Simulation summary

Q: What does r2SCAN give for B3 H12 U1 [Fm3̄c]?
A: The mean Bader atomic volume of uranium is 19.6 Å³, the mean Bader atomic volume of boron is 3.5 Å³ and the mean Bader atomic volume of hydrogen is 9.8 Å³.

Q: What does r2SCAN give for Ag1 Au1 Rh1 Y1 [Pmmm]?
A: The mean Bader atomic volume of yttrium is 13.4 Å³, the mean Bader atomic volume of rhodium is 19.8 Å³, the mean Bader atomic volume of silver is 17.7 Å³ and the mean Bader atomic volume of gold is 21.7 Å³.

Task: estimate the r2SCAN result for BiBO3 [P21/c].
Answer: mean Bader atomic volume of bismuth 19.0 Å³, mean Bader atomic volume of boron 1.6 Å³ and mean Bader atomic volume of oxygen 15.0 Å³

Q: What does r2SCAN give for Co1 Ni4 W1 [C2/m]?
A: The mean Bader atomic volume of tungsten is 13.6 Å³, the mean Bader atomic volume of cobalt is 10.6 Å³ and the mean Bader atomic volume of nickel is 10.9 Å³.

Q: What does r2SCAN give for O3 Te1 Zn1 [P2₁/c]?
A: The mean Bader atomic volume of zinc is 10.4 Å³, the mean Bader atomic volume of tellurium is 19.2 Å³ and the mean Bader atomic volume of oxygen is 14.4 Å³.

Task: estimate the r2SCAN result for FePd3 [R-3m].
Answer: mean Bader atomic volume of iron 11.2 Å³ and mean Bader atomic volume of palladium 15.5 Å³

Task: estimate the r²SCAN+rVV10 result for Ga3 Na2 Sb3 [Pnma].
Answer: mean Bader atomic volume of sodium 10.3 Å³, mean Bader atomic volume of gallium 21.0 Å³ and mean Bader atomic volume of antimony 41.1 Å³

Q: What does r2SCAN give for Ge2 La6 Pd1 [P6̄2m]?
A: The mean Bader atomic volume of lanthanum is 27.3 Å³, the mean Bader atomic volume of palladium is 32.0 Å³ and the mean Bader atomic volume of germanium is 34.2 Å³.

Task: estimate the r²SCAN+rVV10 result for Cs4 Se13 Tc6 [C2/c].
Answer: mean Bader atomic volume of cesium 37.3 Å³, mean Bader atomic volume of technetium 13.5 Å³ and mean Bader atomic volume of selenium 31.3 Å³

Q: What does r2SCAN give for Co4 Hf5 Zn1 [P4/mmm]?
A: The mean Bader atomic volume of hafnium is 14.6 Å³, the mean Bader atomic volume of cobalt is 17.9 Å³ and the mean Bader atomic volume of zinc is 18.5 Å³.

Q: What does r2SCAN give for Mg2 Pd2 Sn1 [Immm]?
A: The mean Bader atomic volume of magnesium is 6.5 Å³, the mean Bader atomic volume of palladium is 27.2 Å³ and the mean Bader atomic volume of tin is 26.0 Å³.

Task: estimate the r2SCAN result for Cu1 Pd1 Pt1 Sc1 [I4̄m2].
Answer: mean Bader atomic volume of scandium 9.5 Å³, mean Bader atomic volume of palladium 17.6 Å³, mean Bader atomic volume of platinum 21.1 Å³ and mean Bader atomic volume of copper 12.6 Å³